- HfV7S14 (P-3), (0001) surface: PET-MAD, on structures that it relaxed and DFT didn't (remark: on the Hf side of (0001), C next to Hf, H to S) CH<sub>4</sub> dissociation barrier starting from the gas-phase molecule, with energies and relaxed structures from a machine-learned interatomic potential 0.92 eV, ΔE‡(CH<sub>4</sub>* dissociation, MLIP//MLIP) 1.57 eV, transition-state energy for CH<sub>4</sub> dissociation (MLIP energies and geometries) 0.92 eV, E<sub>ads</sub>(dissociated CH<sub>4</sub>, adjacent fragments, MLIP//MLIP) 0.07 eV